DFT results

Calculations on the calcium indium ruthenium oxide Ca2InRuO6 (No. 14) with DFT (r2SCAN) yield a net moment of 0.00 μB/atom.